[r2SCAN] CoCuAg2O4 (space group P2/m): site-averaged Cu spin moment (incl. induced contributions) = 1.87 Bohr magnetons
[r2SCAN] VTe4O12 (space group P1): site-averaged V spin moment (incl. induced contributions) = 1 Bohr magnetons
[r2SCAN] FeGeOTe (space group P212121): site-averaged Fe spin moment (incl. induced contributions) = 3.76 Bohr magnetons
[r2SCAN+U+rVV10] MnCd3Cl8 (space group R-3m): site-averaged Mn spin moment (incl. induced contributions) = 5 Bohr magnetons
[r2SCAN+rVV10] TcCl4 (space group Pbca): site-averaged Tc spin moment (incl. induced contributions) = 3 Bohr magnetons
[r2SCAN+U+rVV10] NiBa2Cl6 (space group P21/c): site-averaged Ni spin moment (incl. induced contributions) = 2 Bohr magnetons
[r2SCAN] CuPtPd4 (space group P2/m): site-averaged Pt spin moment (incl. induced contributions) = 0.27 Bohr magnetons
[r2SCAN+U+rVV10] FeRu2(CO)6Cl6·8H2O (space group P-1): site-averaged Fe spin moment (incl. induced contributions) = 4 Bohr magnetons
[r2SCAN] RhBa2F8 (space group C2/m): site-averaged Rh spin moment (incl. induced contributions) = 1 Bohr magnetons
[r2SCAN+U+rVV10] Co(H2PO4)2·2H2O (space group P21/c): site-averaged Co spin moment (incl. induced contributions) = 3 Bohr magnetons
[r2SCAN] FeMg2Y2 (space group I4/mmm): site-averaged Fe spin moment (incl. induced contributions) = 1.92 Bohr magnetons